DFT results

crystal & symmetry & theory & result \\
\hline
PtZnIn4 & P4/mmm & r²SCAN & E$_{hull}$ 0.0 meV/atom; cohesion energy 3.11 eV per atom; Fermi-level density of states 0.34 per eV per atom; γ$_{band}$ 4.80 mJ/(mol K²); volumetric mass density 8.92 g/cm^3; ΔH$_{f}$ (incl. SOC) -0.313 eV per atom \\
GeAs$_{2}$Te$_{4}$ & Pnma & r2SCAN+rVV10 & C$_{V}$ at 50 K 91.0 J/(mol K); C$_{V}$ at 100 K 142.1 J/(mol K); C$_{V}$ at 200 K 165.2 J/(mol K); C$_{V}$ at 298 K 170.1 J/(mol K); C$_{V}$ at 600 K 173.6 J/(mol K); C$_{V}$ at 1000 K 174.3 J/(mol K) \\